Compound, Space group, Theory, Result
orthorhombic GeH₃Cl, "Cmc2₁, no. 36", r²SCAN+rVV10, unit cell volume (Z = 4) 312.0 Å³
rhombohedral Ba₃Zn₂As₂O₂, "R3̄m, no. 166", r²SCAN, unit cell volume (hexagonal axes) 635.6 Å³; number of atoms in the cell 27; volume per atom 23.54 Å³
tetragonal Tl₂In₂IClBr₂, "P4mm, no. 99", DFT-LDA, unit cell volume 231.7 Å³; number of formula units Z 1
rutile ZnF2, P42/mnm, revPBE, unit cell volume (6 atoms) 76.22 Å³
trigonal VI₂, "P3̄m1, no. 164", DFT-LDA, unit cell volume (3 atoms) 89.57 Å³; volume per atom 29.86 Å³
monoclinic SiAs₂Se₅, "C2/m, no. 12", r²SCAN, unit cell volume 862.1 Å³; number of formula units Z 4
orthorhombic FeCoNi, "Imm2, no. 44", SevenNet-l3i5 (machine-learned potential), unit cell volume (6 atoms) 65.62 Å³
Ta3Pb, Pm-3n, PET-OMat-S (machine-learned potential), unit cell volume 154.9 Å³; number of atoms in the cell 8; volume per atom 19.36 Å³
tetragonal FeCu₂Ga₃, "P4/mmm, no. 123", HSE, unit cell volume (Z = 1) 77.08 Å³; volume per atom 12.85 Å³
orthorhombic Ca₂PtAu, "Amm2, no. 38", HSE, unit cell volume (Z = 2) 195.4 Å³
Tl2ZrO3, Cmcm, HSEsol, unit cell volume (Z = 4) 439.2 Å³; volume per atom 18.30 Å³
V2Mo15In2, P4/mmm, r²SCAN, unit cell volume 310.3 Å³; number of atoms in the cell 19